With r2SCAN+SOC, we obtain for TiHfSi (I4/mmm) a unit cell volume of 204.5 Å³ and a number of formula units Z of 4.
Calculations on W3Hg (Pm-3n) with r2SCAN yield a unit cell volume of 133.3 Å³ and a number of atoms in the cell of 8.